Calculated properties

Mg3B7O13Br (space group F-43c)
functional: DFT-r2SCAN
isochoric heat capacity (50 K): 36 J/(mol K)
isochoric heat capacity (100 K): 94 J/(mol K)
isochoric heat capacity (200 K): 221 J/(mol K)
isochoric heat capacity (298 K): 319 J/(mol K)
isochoric heat capacity (600 K): 485 J/(mol K)
isochoric heat capacity (1000 K): 552 J/(mol K)